First-principles data

Task: estimate the DFT-HSE06 result for a N substitutional on O in titanium orthosilicate in F4̄3m.
Answer: (+/0) charge transition level above the VBM 1.39 eV, (+/0) charge transition level below the CBM 4.47 eV, (0/−) charge transition level above the VBM 3.05 eV and (0/−) charge transition level below the CBM 2.81 eV